Calculated properties

[DFT (r2SCAN)] Hf5Si3N [P63/mcm, hexagonal], (0001) facet, half a plane of Hf2N termination above Hf3Si3: surface formation energy = 2.2 J/m^2
[DFT (r2SCAN)] Sr6MgAg2 [Immm, orthorhombic]: partial DOS of Sr 4d states at E_F per eV and Sr atom = 0.87, partial DOS of Ag 4d states at E_F per eV and Ag atom = 0.023
[r²SCAN+rVV10] a-SiAlON (27.9 at.% Si, 12.5 at.% Al, 29.8 at.% O and 29.8 at.% N) (remark: a learned potential made the glass): electronic dielectric constant = 3.32, relative permittivity ε_r (static) = 7.70
[PET-OMAD-S (machine-learned potential)] B3N2P [I-4m2, tetragonal] (remark: without LO-TO splitting): maximum zone-center phonon frequency (no LO-TO splitting) = 1013 cm⁻¹
[optPBE-vdW] In4AsBi3 [R3m]: E_form = 0.0 eV per atom
[DFT (r2SCAN)] NbSiO4 [Pmmn, orthorhombic], (211) facet: surface formation energy = 1.1 J/m^2
[r²SCAN with HSE06 band edges] AuGa2 contact on Ga2AsP(001) (remark: this method failed a lab check: a barrier's change between two contacts on one III–V crystal; this method failed a lab check: a barrier's change between two nitrides or other such compounds on Si or Ge): E_c − E_F at the interface = 1.38 eV, E_F − E_v at the interface = 0.431 eV
[hybrid DFT (HSE06)] Ba2ZnTeO6 [R-3m, rhombohedral]: optical dielectric constant = 3.75, refractive index = 1.94, optical anisotropy Δn = 0.016, normal-incidence reflectance below the band gap = 0.102, electronic polarizability α_e = 16.1 Å³ per formula unit